[DFT-r2SCAN] monoclinic Ti₄Ta₂C₃P₃ [No. 15]: mean energy of the filled phosphorus 3p states measured from the Fermi level = -3.62 eV
[r2SCAN+rVV10] monoclinic CrSnSe₃ [No. 11]: mean energy of the filled selenium 4p states measured from the Fermi level = -3.18 eV
[DFT-r2SCAN] triclinic CaYbC₂Br [No. 2]: mean energy of the filled bromine 4p states measured from the Fermi level = -6.00 eV
[r2SCAN+rVV10] monoclinic K₂TlSnBr₆ [No. 14]: mean energy of the filled tin 5s states measured from the Fermi level = -6.39 eV, 5p-projected electron count per Sn site in the occupied bands = 1.7, 4p-projected electron count per Br site in the occupied bands = 5.5, mean energy of the filled bromine 4p states measured from the Fermi level = -2.83 eV